Computed values

C₃H₇MnNO₆ [Pna2₁, orthorhombic] was studied in r2SCAN+U+rVV10, where its electron effective mass m_e* along the b direction equals 6.0 m_0, its m_e* along c equals 6.9 m_0 and its a-axis electron effective mass equals 8.7 m_0. Experimentally, YPO4 (I41/amd) has a band gap of 8.1 eV. Within TPSSh, xenotime YPO₄ [I4₁/amd, tetragonal] is found to have a calculated VBM–CBM gap of 7.21 eV. LaCm(PO₄)₂ [I-4m2, tetragonal] was studied in DFT (r2SCAN), where its shortest P–O distance equals 1.54 angstrom, its Cm–O nearest-neighbor distance equals 2.43 angstrom and its shortest La–O distance equals 2.45 angstrom. Within DFT (r2SCAN), MgNiRh₄In₂ [P4/mmm, tetragonal] is found to have a total magnetic moment per atom of 0.29 μ_B/atom. Within PBEsol+DMFT at 600 K with a fixed double counting, Cu₂C₃S₃ [P-1, triclinic] is found to have a spectral weight on magnetic ions normalised to the total at the poorer edge of the DMFT energy gap, assigned 0 if there is no gap or a broad band sets it of 0.00 %. Within DFT (r2SCAN), TaVGeC [P6₃mc, hexagonal] is found to have a shear elastic modulus of 107 GPa and a modulus of elasticity of 274 GPa. Ca vacancy in Ca2GeO4 [Pnma] (site 4a at 0 0 0, in the growth that favours it most) was studied in r2SCAN with HSE06 band edges (remark: further charges may be stable), where its E_f(q = +2, E_F = E_VBM) equals 2.77 eV, its E_f(q = +1, E_F = E_VBM) equals 3.42 eV, its E_f(q = 0, E_F = E_VBM) equals 4.55 eV, its E_f(q = -1, E_F = E_VBM) equals 5.28 eV and its E_f(q = -2, E_F = E_VBM) equals 7.68 eV. Within DFT (r2SCAN), Sr₃Ag₄In₄ [Immm, orthorhombic] is found to have an indium electric field gradient (V_zz) of -5.88 ×10²¹ V/m², a η of the EFG at In of 0.80, a magnitude of the In quadrupole coupling constant of 110 MHz and a highest NQR transition frequency for In of 17.3 MHz. Within r2SCAN+SOC, CsCl-type PbTe (pressure: 3 GPa) is found to have a DOS near E_F (about ±0.2 eV) of 0.660 states/eV per atom and an average band velocity magnitude at E_F of 5.710 10⁵ m/s. W-site vanadium in Sr₃WN₄ [Pmn2₁, orthorhombic] was studied in r2SCAN with HSE06 band edges, where its acceptor ionization energy (0/-) equals 1.21 eV and its E_c − ε(0/-) equals 1.92 eV. amorphous Ge₃₃Te₃₁As₃₀Sb₆ was studied in r2SCAN+rVV10 (remark: a learned potential made the glass; its conductivities tend to be high), where its Cahill–Pohl κ_min at room temperature equals 0.35 W/m·K, its κ_min (Cahill-Pohl, high-T limit) equals 0.35 W/m·K, its P-wave velocity V_P equals 2.81 km/s and its shear-wave velocity V_S equals 1.58 km/s. Na4Tl4Al6Si6O24BrF [P2] was studied in hybrid DFT (HSE06), where its calculated VBM–CBM gap equals 4.66 eV. Within HSE06 + spin-orbit coupling, electrons in K₄UO₅ [P-1, triclinic] (remark: The electrons are so heavy that they may hop rather than move in bands, which the calculation assumes) is found to have a Seebeck coefficient α for a doping density of 1e+18/cm³ at room temperature of -746 μV/K, a Seebeck coefficient α for a doping density of 1e+19/cm³ at room temperature of -547 μV/K, a Seebeck coefficient α for a doping density of 1e+20/cm³ at room temperature of -347 μV/K and a Seebeck coefficient α for a doping density of 1e+21/cm³ at room temperature of -136 μV/K. Within DFT (r2SCAN), Ca₃La₂Pt₂ [C2/m, monoclinic] is found to have a shear elastic modulus of 12.9 GPa, a modulus of elasticity of 34.2 GPa, a Poisson ratio of 0.32, a mass per unit volume of 6.02 g/cc, a bulk modulus (K) of 31.0 GPa and a universal anisotropy index A^U of 0.60. Mg₂MnNb₂O₈ [C2/c, monoclinic] (300 K) was studied in r2SCAN+U, where its frequency at which the normalised accumulated lattice thermal conductivity for 100 nm crystallites reaches 50% equals 87 cm⁻¹ and its frequency at which the normalised accumulated lattice thermal conductivity for 100 nm crystallites reaches 90% equals 324 cm⁻¹. Within r2SCAN+U+rVV10, Cs₂WSCl₅ [I4mm, tetragonal] is found to have an in-plane (ab) hole effective mass of 14 m_0 and a hole eff. mass (c direction) of 9.4 m_0.